DFT results

Within r2SCAN + SOC, electron carriers in Al1 Cu1 La2 S5 [Cmc2₁] is found to have a (PF/τ)_max (300 K) of 4.6 ×10¹⁰ W/(m K² s), a (PF/τ)_max (600 K) of 12 ×10¹⁰ W/(m K² s) and a (PF/τ)_max (900 K) of 18 ×10¹⁰ W/(m K² s). Na2 Se4 Ti1 U1 [P2/m] was studied in r²SCAN, where its E_coh equals 4.29 eV atom⁻¹, its mass density equals 5.56 g/cm^3 and its formation energy per atom including spin-orbit coupling equals -1.489 eV atom⁻¹. As1 Ca4 Cl1 S1 Se1 [I-4m2] (+1% [100] uniaxial strain) was studied in r²SCAN (remark: without LO-TO splitting), where its highest optical phonon frequency at Γ equals 230 cm⁻¹. Bi2 O2 Se3 Sr2 [C2/m] was studied in r²SCAN, where its electron Fröhlich parameter αe equals 1.66, its e⁻ polaron binding energy equals 41 meV, its conduction-band polaron mass equals 0.53 mₑ, its hole polaron coupling constant (Froehlich alpha) equals 1.73, its binding energy of the hole polaron equals 42 meV and its m_pol (holes) equals 0.66 mₑ. Within r2SCAN+rVV10, a tetragonal InGaSb₂(100) [zincblende (110)]/rhombohedral KPrTe₂(10-14) junction is found to have an interfacial work of separation of 0.48 J m⁻², a shortest interatomic distance across the interface of 3.01 Å and an interface dipole of 0.71 eV. Pd2 Tl3 [P-3m1] (-0.8% equibiaxial strain in (10-10)) was studied in r²SCAN, where its minimum optical phonon frequency ω_min at the Γ point (imaginary modes negative) equals 54.94 cm⁻¹. Within r²SCAN, Ge1 La2 Ni1 [Pnma] is found to have an intraband plasma frequency of 1.60 eV, a vF,rms of 2.09 ×10⁵ m/s, an electrical resistivity times electron MFP of 43.2 ×10⁻¹⁶ Ω m², an ωp,min of 1.43 eV, a highest plasma frequency ωp in any direction of 1.75 eV and a ρλ along the most favorable axis of 38.3 ×10⁻¹⁶ Ω m². Within r2SCAN+rVV10, Bi1 Ga1 [Fmmm] (remark: metallic, and in good metals electrons carry most of the heat) is found to have a ratio of bulk to shear moduli (K/G) of 8.02, a compressional wave velocity of 2.64 km s⁻¹, a transverse wave speed cT of 0.86 km s⁻¹, a mean sound velocity vm of 0.98 km s⁻¹, a θD of 99 K and a minimal lattice thermal conductivity (k_min) of 0.28 W m⁻¹ K⁻¹.